DFT results

CsUPuO6 in Imma / r2SCAN+U / heat of formation -3.0 eV atom⁻¹
ZrTaAl$_{4}$ in F$\bar{4}$3m / DFT-r2SCAN / elastic tensor component C$_{11}$ 287 GPa / elastic tensor component C$_{12}$ 65.8 GPa / elastic tensor component C$_{44}$ 93.5 GPa
Nb2CoB2 in P4/mbm / DFT-r2SCAN / net spin moment 0.4 Bohr magnetons per atom
(110)-oriented B19 WIr surface in Pmma, thickness t = 5.9 Å / DFT-HSE06 / work function Φ 4.7 eV
Nb4MnSi in P4/mcc / DFT-r2SCAN / net spin moment 0.0 Bohr magnetons per atom
Co$_{5}$Ge$_{7}$ in I4mm / DFT-r2SCAN / N(E$_{F}$) 0.30 per eV per atom
Hf2ZnB2 in Cmmm / DFT-r2SCAN / N(E$_{F}$) 0.19 per eV per atom
Mg$_{5}$O$_{3}$ in I4/mmm / DFT-r2SCAN / mass density 2.86 g cm⁻³ / decomposition energy ΔE$_{d}$ (compound minus competing phases) 171 meV per atom / cohesion energy 4.19 eV atom⁻¹ / density of states at the Fermi energy 0.12 per eV per atom